DFT results

When Pb2CdPuO6 in C2/m, No. 12 is calculated with r2SCAN+U, the Pu-projected spin moment magnitude from a calculation with spin-orbit coupling is 1.71 μ_B.
When CoNi2Ir in P2/m, No. 10 is calculated with r²SCAN, the Co-projected spin moment magnitude from a calculation with spin-orbit coupling is 1.95 μ_B, the Ir-projected spin moment magnitude from a calculation with spin-orbit coupling is 0.51 μ_B and the total spin moment (SOC included) is 3.80 μB per formula unit.
We ran r²SCAN on TiAgAu2 in P4/mmm, No. 123 and found that its Ti-projected spin moment magnitude from a calculation with spin-orbit coupling is 0.74 μ_B and its total spin moment (SOC included) is 0.96 μB per formula unit.
We ran r2SCAN+U on AgZn2PuO6 in P1, No. 1 and found that its Ag-projected spin moment magnitude from a calculation with spin-orbit coupling is 0.39 μ_B, its Pu-projected spin moment magnitude from a calculation with spin-orbit coupling is 1.74 μ_B and its O-projected spin moment magnitude from a calculation with spin-orbit coupling is 0.11 μ_B.
When V2CrPt8 in C2/m, No. 12 is calculated with r²SCAN, the V-projected spin moment magnitude from a calculation with spin-orbit coupling is 1.07 μ_B and the Cr-projected spin moment magnitude from a calculation with spin-orbit coupling is 3.15 μ_B.
We ran r2SCAN+U on Mn2FeReO6 in P2_1/c, No. 14 and found that its Mn-projected spin moment magnitude from a calculation with spin-orbit coupling is 4.14 μ_B, its Fe-projected spin moment magnitude from a calculation with spin-orbit coupling is 3.43 μ_B and its Re-projected spin moment magnitude from a calculation with spin-orbit coupling is 0.43 μ_B.
We ran r2SCAN+rVV10 on C6H18CoHgN4Sb2Se5 in P-1, No. 2 and found that its Co-projected spin moment magnitude from a calculation with spin-orbit coupling is 2.41 μ_B.
When YbReSi2O7 in C2 is calculated with r²SCAN, the Yb-projected spin moment magnitude from a calculation with spin-orbit coupling is 0.34 μ_B and the Re-projected spin moment magnitude from a calculation with spin-orbit coupling is 1.25 μ_B.
When YHf3Fe8 in R3m, No. 160 is calculated with r²SCAN, the Y-projected spin moment magnitude from a calculation with spin-orbit coupling is 0.44 μ_B, the Fe-projected spin moment magnitude from a calculation with spin-orbit coupling is 2.49 μ_B and the total spin moment (SOC included) is 14.48 μB per formula unit.
We ran r²SCAN on Mn2Au3Zn in Cmmm, No. 65 and found that its Mn-projected spin moment magnitude from a calculation with spin-orbit coupling is 4.19 μ_B and its total spin moment (SOC included) is 4.46 μB per formula unit.
When FrCrV2O7 in P2/c, No. 13 is calculated with r2SCAN+U, the Cr-projected spin moment magnitude from a calculation with spin-orbit coupling is 2.38 μ_B and the total spin moment (SOC included) is 3.00 μB per formula unit.
We ran r²SCAN on Fe5Pt6Al in Cmmm and found that its Fe-projected spin moment magnitude from a calculation with spin-orbit coupling is 3.25 μ_B, its Pt-projected spin moment magnitude from a calculation with spin-orbit coupling is 0.32 μ_B and its total spin moment (SOC included) is 17.47 μB per formula unit.
When TlFeMo2O8 in Pnma, No. 62 is calculated with r2SCAN+U, the Fe-projected spin moment magnitude from a calculation with spin-orbit coupling is 4.03 μ_B.
When K2Ca2OsO6 in C2/m, No. 12 is calculated with r²SCAN, the Os-projected spin moment magnitude from a calculation with spin-orbit coupling is 0.84 μ_B.
We ran r²SCAN on TiCoIrSi in F-43m, No. 216 and found that its Co-projected spin moment magnitude from a calculation with spin-orbit coupling is 1.66 μ_B, its Ir-projected spin moment magnitude from a calculation with spin-orbit coupling is 0.22 μ_B and its total spin moment (SOC included) is 1.99 μB per formula unit.
We ran r2SCAN+U on CrTa3(PO4)6 in R3, No. 146 and found that its Cr-projected spin moment magnitude from a calculation with spin-orbit coupling is 2.43 μ_B and its total spin moment (SOC included) is 3.00 μB per formula unit.